[r2SCAN+rVV10] CsNiPS4 (I4/mcm): band centre from the valence band top (filled shells, S 3p) = -3.35 eV
[r2SCAN+rVV10] CsSn2Cl5 (I4/mcm): band centre from the valence band top (filled shells, Cl 3p) = -2.12 eV
[r2SCAN+rVV10] Cu2CdSiTe2Se2 (Fmm2): band centre from the valence band top (filled shells, Te 5s) = -11.77 eV, electrons per atom (filled shells, Te 5p) = 4.6, band centre from the valence band top (filled shells, Te 5p) = -3.27 eV, electrons per atom (filled shells, Se 4p) = 4.8, band centre from the valence band top (filled shells, Se 4p) = -3.88 eV
[r2SCAN+rVV10] K4CoP2S8 (P-1): band centre from the valence band top (filled shells, S 3p) = -2.97 eV
[r2SCAN+rVV10] Li3Ba2US6 (C2/m): band centre from the valence band top (filled shells, S 3p) = -1.92 eV
[r2SCAN+rVV10] Pa2I8Cl (C2/m): band centre from the valence band top (filled shells, Cl 3p) = -4.79 eV
[r2SCAN+rVV10] CsSbSe2 (P2_1/c): band centre from the valence band top (filled shells, Se 4p) = -1.85 eV
[r2SCAN+rVV10] BaSiAs2 (I-42d): band centre from the valence band top (filled shells, As 4p) = -2.76 eV
[r2SCAN+rVV10] Tl2Ag2SnTe4 (Fmm2): band centre from the valence band top (filled shells, Sn 5s) = -8.05 eV, electrons per atom (filled shells, Sn 5p) = 2.3, electrons per atom (filled shells, Te 5s) = 1.8, band centre from the valence band top (filled shells, Te 5s) = -10.97 eV, electrons per atom (filled shells, Te 5p) = 4.4, band centre from the valence band top (filled shells, Te 5p) = -2.32 eV
[r2SCAN+U] RbAgPuBr6 (P-31c): band centre from the valence band top (filled shells, Pu 5f) = -2.41 eV, electrons per atom (filled shells, Br 4p) = 5.4, band centre from the valence band top (filled shells, Br 4p) = -1.97 eV
[r2SCAN+rVV10] AgNpH2Cl8 (P-1): band centre from the valence band top (filled shells, H 1s) = -5.94 eV, electrons per atom (filled shells, Cl 3p) = 5.3, band centre from the valence band top (filled shells, Cl 3p) = -2.64 eV
[r2SCAN+rVV10] Tl3La2PuTe6 (C2/m): band centre from the valence band top (filled shells, Te 5p) = -2.01 eV
[DFT-r2SCAN] proustite (silver thioarsenite): band centre from the valence band top (filled shells, S 3p) = -3.72 eV
[r2SCAN+rVV10] BaCu2HfSe4 (I222): band centre from the valence band top (filled shells, Se 4p) = -3.17 eV